rev-vdW-DF2 run on silver(I) nitrite (Imm2) finished: cell volume (Z = 2) = 107.4 Å³, volume per atom = 13.42 Å³
MACE-MPA-0 (machine-learned potential) run on In4PSb3 (Amm2) finished: cell volume = 538.0 Å³, number of atoms in the cell = 16
GGA-PBE run on Li2PtC2 (P-3m1) finished: cell volume = 68.13 Å³, number of formula units Z = 1
r2SCAN+rVV10 run on Cs4MoO4(O2) (C2) finished: cell volume = 557.5 Å³, number of atoms in the cell = 22, volume per atom = 25.34 Å³
HSE run on MoSi2-type Ti2Zn (I4/mmm) finished: cell volume = 96.94 Å³, number of atoms in the cell = 6, volume per atom = 16.16 Å³
r²SCAN run on SrCrThN4 (P21/m) finished: cell volume (14 atoms) = 221.3 Å³
MACE-MPA-0 (machine-learned potential) run on Ru2Al3 (I4/mmm) finished: cell volume (Z = 2) = 137.8 Å³
GGA-PBE run on Mn2Hf3O8 (C2/m) finished: cell volume = 358.3 Å³, number of atoms in the cell = 26
DFT-LDA run on RbLiZnSe2 (I-4m2) finished: cell volume (10 atoms) = 223.9 Å³, volume per atom = 22.39 Å³
r²SCAN run on Li7Pb2 (Cmmm) finished: cell volume (Z = 4) = 665.8 Å³
PET-OMat-S (machine-learned potential) run on C40 vanadium disilicide finished: cell volume = 115.3 Å³, number of formula units Z = 3
r²SCAN run on scandium monosulphide (P-6m2) finished: cell volume = 36.37 Å³, number of formula units Z = 1
HSE run on WRu3 (P63/mmc) finished: cell volume (Z = 2) = 110.5 Å³, volume per atom = 13.82 Å³
r2SCAN+rVV10 run on Bi3Sb5O12 (I-43m) finished: cell volume = 1318 Å³, number of formula units Z = 4
SevenNet-0 (machine-learned potential) run on Y2C3N6 (C2/m) finished: cell volume (22 atoms) = 287.9 Å³
r²SCAN run on Bi2Cu2O2TeS (P4mm) finished: cell volume (8 atoms) = 142.8 Å³
r²SCAN run on NaAcS2 (P3m1) finished: cell volume (Z = 2) = 225.2 Å³
GGA-PBEsol run on Pt5Ag6 (C2/m) finished: cell volume = 347.4 Å³, number of atoms in the cell = 22, volume per atom = 15.79 Å³
DFT-LDA run on trigonal Se (P3121) (remark: doubtful: it relaxed to a cell whose proportions differ from the given one's by over 8%) finished: cell volume (3 atoms) = 68.46 Å³
r2SCAN+rVV10 run on In2GeCl2Br2 (Immm) finished: cell volume (Z = 2) = 407.1 Å³
r²SCAN run on hexagonal-diamond germanium finished: cell volume = 91.26 Å³, number of atoms in the cell = 4
r2SCAN+rVV10 run on LaAcCr2O6 (P42/mnm) finished: cell volume = 236.6 Å³, number of atoms in the cell = 20, volume per atom = 11.83 Å³
GGA-PBEsol run on Pb2TiSiO6 (P4/mmm) finished: cell volume = 111.7 Å³, number of atoms in the cell = 10
r2SCAN+rVV10 run on IrSn2 (I4/mcm) finished: cell volume (Z = 4) = 235.5 Å³, volume per atom = 19.62 Å³